hexagonal Al6 Co1 Cu1 [P-6m2] was studied in DFT (LDA) (remark: doubtful: it includes the strain energy of another functional's geometry), where its formation enthalpy equals -0.18 eV atom⁻¹. Ni2Ag2Cu3Al3 [Cm] (at 9 GPa) was studied in DFT (r2SCAN), where its longest Cu bond length in the first coordination shell equals 2.879 Å and its relative volume change equals -5.890 %. Within r2SCAN+rVV10 with HSE06 band edges, Sb vacancy in CdInSbTe [R3m] (in the growth that favours it most) (remark: further charges may be stable) is found to have an E_f(q = +3, E_F = E_VBM) of 1.79 eV, an E_f(q = +2, E_F = E_VBM) of 2.03 eV, an E_f(q = +1, E_F = E_VBM) of 1.70 eV, an E_f(q = 0, E_F = E_VBM) of 2.29 eV, an E_f(q = -1, E_F = E_VBM) of 2.38 eV and an E_f(q = -2, E_F = E_VBM) of 3.64 eV. Ba2SnP2 [P21/c] was studied in r2SCAN+rVV10 shifted to the HSE06 gap, where its calculated absorption threshold measured from the band-gap energy equals 0.11 eV, its direct absorption onset at α = 10 μm⁻¹ equals 1.40 eV, its direct absorption coefficient at 589 nm equals 24 per μm and its ideal PCE at 0.5 μm absorber thickness (direct transitions only) equals 23.3 %. the InGaO₃ (11-20) (P6₃/mmc)/PbS (100) (Fm-3m) heterojunction was studied in r2SCAN+rVV10 with HSE06 band edges, where its ΔE_v (InGaO₃ relative to PbS) equals -2.43 eV. PtAuTe4 [C2/m] was studied in r2SCAN+rVV10, where its Te 5p PDOS per atom integrated over occupied states equals 4.1 and its occupied Te 5p band centre relative to E_F equals -3.71 eV. hexagonal Ba2 Cr2 Mo1 O9 Sr1 [P6₃/mmc] was studied in a learned potential, at 300 K with vibrations, on a structure that the potential relaxed and DFT didn't, where its vibrationally corrected equilibrium volume at 300 K (machine learning interatomic potential) equals 12.77 A^3/atom. amorphous Sn79W13Ga8 oxide was studied in r2SCAN+rVV10 (remark: a learned potential made the glass), where its isochoric specific heat capacity from harmonic phonons at 500 K equals 0.435 J/(g K) and its isochoric specific heat capacity from harmonic phonons at 600 K equals 0.451 J/(g K).